Simulation summary

- NdBN3H3 in P63/m: TASK (remark: 4f levels left out) theoretical excess of the least direct gap over the band gap in TASK 0.00 eV
- diindium triselenide in Cmc2$_1$, #36: TASK theoretical excess of the least direct gap over the band gap in TASK 0.40 eV
- InGeI$_3$ in R3c, #161: TASK theoretical excess of the least direct gap over the band gap in TASK 0.02 eV
- PtGeS in Pca2$_1$, #29: TASK theoretical excess of the least direct gap over the band gap in TASK 0.56 eV